Calculated properties

crystal; space group; functional; surface energy of the lowest termination of the easiest face at the N-rich limit [J/m²]; work function of the lowest termination of the easiest face at the N-rich limit [eV]
AlZr3N2; P63/mmc; r²SCAN; 1.65; 3.34